Computed values

Task: estimate the r2SCAN result for Pd5SnP [P4/mmm].
Answer: superconducting transition temperature for μ* = 0.10 0.28 K and superconducting transition temperature for μ* = 0.16 0.00 K

Task: estimate the r2SCAN result for Nb2C (diniobium carbide) [P-3m1].
Answer: superconducting transition temperature for μ* = 0.10 0.00 K and superconducting transition temperature for μ* = 0.16 0.00 K

Q: What does PBEsol + SOC give for SnNb3S6 [P6_322]?
A: The superconducting transition temperature for μ* = 0.10 is 0.00 K and the superconducting transition temperature for μ* = 0.16 is 0.00 K.

Task: estimate the r2SCAN result for Ca2InN [Cmcm].
Answer: superconducting transition temperature for μ* = 0.10 3.5 K and superconducting transition temperature for μ* = 0.16 2.3 K